| Compound | Space group | Case | Functional | Remark | Energy of defect formation with the Fermi level at the gap centre [eV] |
|---|---|---|---|---|---|
| α-PbO | P4/nmm | Sr on Pb's site, in the growth that favours it most | r²SCAN+rVV10 with HSE06 band edges | - | 0.71 |
| Ba3(AsO4)2 | R-3m | interstitial O, in the growth that favours it most | r²SCAN with HSE06 band edges | further charges may be stable | 2.40 |
| monoammine lithium borohydride (Li(NH3)BH4) | Pnma | S_N, assuming phase equilibrium with the bulk decomposition products | r²SCAN+rVV10 with HSE06 band edges | - | 3.51 |
| vacancy-ordered double perovskite cesium hexaiodotellurate | - | V_Cs, assuming phase equilibrium with the bulk decomposition products | r²SCAN+rVV10 with HSE06 band edges | further charges may be stable | 1.15 |
| Zr3N4 | Pnma | S on N's site, site 4c at 0.36 0.25 0.48, in equilibrium with the phases into which the crystal would decompose | r²SCAN with HSE06 band edges | further charges may be stable | 1.43 |
| Ba2TmNbO6 | Fm-3m | Eu_Tm, at the chemical potential limit most favorable to the defect | r²SCAN with HSE06 band edges | - | 0.13 |
| ScSiTe3 | P-31m | O on Te's site, in the growth that favours it most | r²SCAN+rVV10 with HSE06 band edges | - | 1.57 |
| Ba2BN2F | Pnma | H_i, at the chemical potential limit most favorable to the defect | r²SCAN with HSE06 band edges | - | 1.00 |
| Ca2HfO4 | Pbam | interstitial O, in the growth that favours it most | r²SCAN with HSE06 band edges | further charges may be stable | 1.07 |
| 4H-SnS2 | P63mc | N on S's site, site 2b at 1/3 2/3 0.38, in the growth that favours it most | r²SCAN+rVV10 with HSE06 band edges | - | 3.20 |
| Al2SbAs | I-42d | Sb_Al, at the chemical potential limit most favorable to the defect | r²SCAN+rVV10 with HSE06 band edges | - | 1.82 |
| rock-salt barium monoselenide | Fm-3m | Sr_Ba, at the chemical potential limit most favorable to the defect | r²SCAN+rVV10 with HSE06 band edges | - | 0.02 |
| strontium dialuminate (SrAl4O7) | C2/c | V_Al, 8f site at (0.12, 0.44, 0.77), most favorable growth conditions for the defect | r²SCAN with HSE06 band edges | - | 3.45 |
| bismuth orthotantalate (BiTaO4) | Pnna | V_O, 8e position (0.14, 0.7, 0.01), grown under conditions most conducive to this defect | r²SCAN with HSE06 band edges | further charges may be stable | 0.46 |
| Rb3Tl2I5 | C2/m | Pb_Tl, at the chemical potential limit most favorable to the defect | r²SCAN+rVV10 with HSE06 band edges | - | 0.31 |
| Ca4MgSi2N6 | Fddd | V_N, 16f site at (0.12, 0.49, 0.12), most favorable growth conditions for the defect | r²SCAN with HSE06 band edges | - | 0.81 |
| La3BeAlS7 | P63 | H_i, at the chemical potential limit most favorable to the defect | r²SCAN with HSE06 band edges | - | 1.34 |
| Cu2HfSe3 | C2/m | Al_Hf, at the chemical potential limit most favorable to the defect | r²SCAN with HSE06 band edges | further charges may be stable | 0.77 |
| SrB2S4 | P21/c | Si_B, 4e position (0.47, 0.58, 0.57), grown under conditions most conducive to this defect | r²SCAN with HSE06 band edges | - | 1.15 |
| titania(B) | C2/m | H_i, at the chemical potential limit most favorable to the defect | r²SCAN with HSE06 band edges | further charges may be stable | -0.44 |
| K-phase YSiO2N | C2/c | V_O, 8f site at (0.14, 0.15, 0.2), most favorable growth conditions for the defect | r²SCAN with HSE06 band edges | further charges may be stable; By its imaginary polar vibration the perfect crystal would distort at 0 K, and these numbers are for the undistorted form | 1.06 |
| BaCu2GeS4 | P3121 | Al_Ge, at the chemical potential limit most favorable to the defect | r²SCAN with HSE06 band edges | - | -0.20 |
| ditin(II) oxide sulfate (Sn2O(SO4)) | P-421c | La_Sn, 8e position (0.01, 0.16, 0.13), grown under conditions most conducive to this defect | r²SCAN with HSE06 band edges | further charges may be stable | 1.80 |
| SrVO2(SeO3)F | Pbca | F_i, at the chemical potential limit most favorable to the defect | r²SCAN with HSE06 band edges | - | 1.45 |
| Y2Se3 | Fddd | Hf on Y's site, site 16g at 0.12 0.12 0.04, in the growth that favours it most | r²SCAN+rVV10 with HSE06 band edges | - | -0.51 |
| PbTi3O7 | P21/m | Bi on Pb's site, in the growth that favours it most | r²SCAN with HSE06 band edges | further charges may be stable | -0.60 |
| Ca2(Se2O5)(SeO3) | P-1 | Ca_i, at the chemical potential limit most favorable to the defect | r²SCAN with HSE06 band edges | further charges may be stable | 3.34 |
| In2AlSb3 | I-4m2 | Al_In, at the chemical potential limit most favorable to the defect | r²SCAN+rVV10 with HSE06 band edges | - | 0.06 |
| TiSn7O16 | Immm | Ti on Sn's site, site 4i at 0 0 0.25, in the growth that favours it most | r²SCAN with HSE06 band edges | - | 0.20 |
| Ge2SiO6 | C2/c | H_i, at the chemical potential limit most favorable to the defect | r²SCAN with HSE06 band edges | - | 0.66 |
| Sc3In3ZrSe8 | R-3m | Sn_In, at the chemical potential limit most favorable to the defect | r²SCAN+rVV10 with HSE06 band edges | - | 1.30 |
| beta-dibarium titanate | - | C_O, 4e position (0.14, 0.68, 0.64), grown under conditions most conducive to this defect | r²SCAN with HSE06 band edges | further charges may be stable | 3.52 |